TeAsI (P21/m); GLLB-SC; directionally averaged hole effective mass (harmonic mean) 0.795 m_e
Al2CN2O2 (P63/mmc); WC; directionally averaged hole effective mass (harmonic mean) 1.394 m_e
MgAgScSe3 (Cm), lattice fixed to that of MgAgGaSe3; DFT-HSE06 (remark: doubtful); directionally averaged hole effective mass (harmonic mean) 1.084 m_e
S2As2O9 (P21/c); r²SCAN+D3(BJ)+SOC; directionally averaged hole effective mass (harmonic mean) 2.483 m_e
Sc6WO12 (R-3), under uniaxial strain of +2% in the [1-100] direction, other dimensions fixed; DFT-r2SCAN (remark: doubtful); directionally averaged hole effective mass (harmonic mean) 1.093 m_e
WO3 (P-421m), uniaxial strain ∥ [001]: -2.4%; DFT-r2SCAN (remark: doubtful: the cell's symmetry or starting geometry may have kept it from a lower structure); directionally averaged hole effective mass (harmonic mean) 1.687 m_e; E_strained − E_unstrained 5.907 meV atom⁻¹; uniaxial tensile stress (negative in compression) 3.712 GPa
In4Al3P6As (Cm); r²SCAN+D3(BJ)-ATM; directionally averaged hole effective mass (harmonic mean) 0.267 m_e
ordered CdSe0.5Te0.5 (P-4m2), uniaxial strain ∥ [100]: +3%; DFT-r2SCAN; directionally averaged hole effective mass (harmonic mean) 0.227 m_e; E_strained − E_unstrained 3.382 meV atom⁻¹; uniaxial tensile stress (negative in compression) 1.202 GPa
YLuCd2P2O2 (P2/m); DFT-PBEsol; directionally averaged hole effective mass (harmonic mean) 0.398 m_e; 50th-percentile optical transition energy 4.323 eV
HfSn3S3Se5 (P3m1); LDA (VWN); directionally averaged hole effective mass (harmonic mean) 0.555 m_e
MgSiAsP (I212121); DFT-r2SCAN; directionally averaged hole effective mass (harmonic mean) 0.318 m_e; arithmetic mean of the Voigt and Reuss shear moduli 35.35 GPa; Hill Young's modulus E_H 91.27 GPa; highest phonon frequency at q = 0 for the cell used in the calculation 463.9 cm-1; alloy formation enthalpy from the I-42d parent compounds MgSiP2 and MgSiAs2 5.284 meV atom⁻¹; ν_VRH 0.291
Mg3BiClI2 (Pm); DFT-r2SCAN; directionally averaged hole effective mass (harmonic mean) 0.357 m_e
HfSn3O8 (P2), at 12 GPa; DFT-PBEsol (remark: doubtful); directionally averaged hole effective mass (harmonic mean) 2.191 m_e
La3Y2LuO9 (P3m1), -2.25% biaxial strain in the (10-10) plane; DFT-r2SCAN (remark: doubtful); directionally averaged hole effective mass (harmonic mean) 3.889 m_e
Cs3RbPb4Br12 (Pm); DFT-PBEsol; directionally averaged hole effective mass (harmonic mean) 1.413 m_e; arithmetic mean of the Voigt and Reuss shear moduli 7.20 GPa; Hill Young's modulus E_H 18.66 GPa; highest phonon frequency at q = 0 for the cell used in the calculation 146.5 cm-1; alloy formation enthalpy from the Pnma parent compounds CsPbBr3 and RbPbBr3 0.053 meV atom⁻¹; ν_VRH 0.297
Al5GaP5As (Pmm2); DFT-PBEsol; directionally averaged hole effective mass (harmonic mean) 0.326 m_e
KNaHOCl (Pm); DFT (LDA) (remark: doubtful); directionally averaged hole effective mass (harmonic mean) 2.198 m_e
SnSe (P21/m); r²SCAN-L; directionally averaged hole effective mass (harmonic mean) 0.164 m_e [measured: SnSe (orthorhombic, Pnma): hole mass 0.15 m_e (density-of-states)]
Fr2K4I4BrCl (Cm); AM05 (remark: doubtful); directionally averaged hole effective mass (harmonic mean) 1.891 m_e
Pb3MoO6 (C2/m), -3% biaxial (001) strain at constant perpendicular cell length; DFT-PBEsol; directionally averaged hole effective mass (harmonic mean) 0.504 m_e; 50th-percentile optical transition energy 3.765 eV; E_strained − E_unstrained 19.75 meV atom⁻¹; avg. in-plane stress (+ = tension) -6.967 GPa
LiC2N3 (Cmcm); r²SCAN+D3(BJ) (remark: doubtful); directionally averaged hole effective mass (harmonic mean) 2.479 m_e
Sc2FeRuIn2 (Amm2); r²SCAN+rVV10 (remark: doubtful: the gap is so narrow that the bands may be inverted); directionally averaged hole effective mass (harmonic mean) 0.350 m_e
Li2CaSiS4 (I-42m); DFT-PBEsol; directionally averaged hole effective mass (harmonic mean) 0.658 m_e; arithmetic mean of the Voigt and Reuss shear moduli 23.79 GPa; Hill Young's modulus E_H 61.14 GPa; elastic stiffness constant C11 91.58 GPa; elastic stiffness constant C12 21.51 GPa
Ca2MgS3 (P-3m1); DFT-r2SCAN; directionally averaged hole effective mass (harmonic mean) 0.557 m_e